First-principles data

Compound  Symmetry  Functional  Y root mean square displacement (1D RMSD) at 0 K [Å]  P root mean square displacement (1D RMSD) at 0 K [Å]  Se root mean square displacement (1D RMSD) at 0 K [Å]  S root mean square displacement (1D RMSD) at 0 K [Å]
triclinic YPSe2S2  P-1, No. 2  r²SCAN+rVV10  0.045  0.049  0.047  0.058